DFT results

Sr2SiAl7 (space group P-4m2, No. 115) was studied in mBEEF, where its unit-cell volume equals 218.9 Å³, its number of formula units Z equals 1 and its volume per atom equals 21.89 Å³.
V3W2O12 (space group Pbcn) was studied in r²SCAN, where its unit-cell volume (68 atoms) equals 1078 Å³.
gamma TiAl was studied in SCAN+rVV10, where its unit-cell volume (2 atoms) equals 31.93 Å³.
Within GGA-PBEsol, GaAl2BAs4 (space group P3m1, No. 156) is found to have a unit-cell volume (8 atoms) of 164.2 Å³ and a volume per atom of 20.53 Å³.
Zn2VO4 (space group Imma, No. 74) was studied in r²SCAN, where its unit-cell volume (28 atoms) equals 295.1 Å³.
Ga4NP2As (space group P3m1, No. 156) was studied in PET-MAD-S 1.6 (machine-learned potential), where its unit-cell volume (Z = 1) equals 148.0 Å³.
anti-K2NiF4-type Sr4Sb2O was studied in GGA-PBEsol, where its unit-cell volume equals 417.3 Å³ and its number of formula units Z equals 2.
Within r²SCAN, Co3WN5 (space group P3m1, No. 156) is found to have a unit-cell volume (Z = 2) of 184.0 Å³.
Ru5RhPt2 (space group P3m1) was studied in PET-OMAD-S (machine-learned potential), where its unit-cell volume (Z = 1) equals 110.1 Å³ and its volume per atom equals 13.76 Å³.
Al3MoC4 (space group R-3m) was studied in HSE, where its unit-cell volume (hexagonal axes) equals 232.4 Å³ and its number of formula units Z equals 3.
Within r2SCAN+D3(BJ)-ATM+SOC, AgInP2Se5S (space group P1, No. 1) is found to have a unit-cell volume of 246.0 Å³ and a number of formula units Z of 1.
Within r²SCAN, CeCoSi2 (space group Cmcm, No. 63) is found to have a unit-cell volume (Z = 4) of 265.6 Å³.
Within MACE-MPA-0 (machine-learned potential), Ta8CoNi3Al12 (space group R-3m, No. 166) is found to have a unit-cell volume (hexagonal axes) of 1065 Å³ and a number of atoms in the cell of 72.
Within GGA-PBEsol, ordered Ba1.5Sr1.5OSe2 (space group C2, No. 5) is found to have a unit-cell volume (24 atoms) of 660.2 Å³.
Within r2SCAN+D4, CaCu2SiTe4 (space group I-42m, No. 121) is found to have a unit-cell volume of 465.7 Å³ and a number of formula units Z of 2.
Within r²SCAN, TaC (space group R-3m) is found to have a unit-cell volume (hexagonal axes) of 199.6 Å³ and a number of atoms in the cell of 18.
K2NiSe2 (space group Immm, No. 71) was studied in SevenNet-l3i5 (machine-learned potential), where its unit-cell volume (10 atoms) equals 264.0 Å³.
Co4HfZrSi4 (space group Cmmm, No. 65) was studied in GGA-PBEsol, where its unit-cell volume equals 261.2 Å³ and its number of formula units Z equals 2.
MgMn2Rh3 (space group P4/mmm, No. 123) was studied in r²SCAN, where its unit-cell volume equals 84.84 Å³ and its number of atoms in the cell equals 6.
Within r2SCAN+rVV10, CuAlSnSe4 (space group I-4, No. 82) is found to have a unit-cell volume (Z = 2) of 344.0 Å³.
Within r2SCAN+rVV10, NaPS2 (space group Cc, No. 9) is found to have a unit-cell volume of 356.6 Å³ and a number of formula units Z of 4.
CoAg8 (space group I4/mmm) was studied in GGA-PBEsol, where its unit-cell volume equals 288.9 Å³ and its number of formula units Z equals 2.
Within r2SCAN+U+rVV10, Cs2AgMoCl6 (space group R-3m, No. 166) is found to have a unit-cell volume (hexagonal axes, 60 atoms) of 1693 Å³.
Within r2SCAN+rVV10, Co3Si2 (space group R-3m) is found to have a unit-cell volume (hexagonal axes) of 348.6 Å³ and a number of formula units Z of 6.